Formula  Space group  Theory  Remark  Maximum phonon wavenumber [cm⁻¹]
Bi2CuIrO8  Cmmm  r²SCAN  may be too low, without LO-TO splitting  688